First-principles data

Ag6ZnGa (space group P4/mmm) by r2SCAN => formation energy from the elements 0.01 eV per atom
szomolnokite (FeSO4·H2O) (space group #15) by vdW-DF-cx => formation energy from the elements -1.20 eV per atom [lab value: formation enthalpy -1243.7 kJ/mol for FeSO4(H2O) (298 K)]
MoSeTe (space group P1) by LDA (remark: doubtful: it includes the strain energy of another functional's geometry) => formation energy from the elements -0.38 eV per atom
Y4AsS3 (space group #221) by r2SCAN => formation energy from the elements -2.17 eV per atom
TlCu2RuCl8 (space group #2) by r2SCAN+rVV10 => formation energy from the elements -0.85 eV per atom
K4(O2)Br2 (space group #139) by r2SCAN+rVV10 => formation energy from the elements -1.59 eV per atom
NbMo2Al (space group #40) by HSE06 (remark: doubtful: it includes the strain energy of another functional's geometry) => formation energy from the elements -0.27 eV per atom
C8H10Se4 (space group #4) by MACE-MPA-0+D3(BJ) (machine-learned potential) => formation energy from the elements 0.01 eV per atom
o-CsCu5S3 by r2SCAN+rVV10 => formation energy from the elements -0.48 eV per atom
Ba4PtPd (space group #12) by PBEsol => formation energy from the elements -0.50 eV per atom
Ru2GaSb (space group #225) by r2SCAN => formation energy from the elements -0.17 eV per atom
SrCaPt4Sb4 (space group #129), 2/2 SL by PET-MAD-S 1.6 (machine-learned potential) => formation energy from the elements -0.81 eV per atom